Computed values

(11-20)-oriented 2H-aluminum phosphide surface, 11.7 Å film by rSCAN (remark: doubtful: it includes the strain energy of another functional's geometry) -> surface formation energy 0.94 J/m^2